Calculated properties

TiCuLa₂O₆ (C2/c, No. 15) by HSE06 hybrid DFT → cell volume V (Z = 8) 1015 Å³